Simulation summary

Calculations on BaFe2As2 [I4/mmm] with r2SCAN yield a magnetic moment of 0.00 μB/formula unit.

With r2SCAN+U, we obtain for monoclinic lithium manganese sulfate a total magnetic moment of 0.00 μB/formula unit.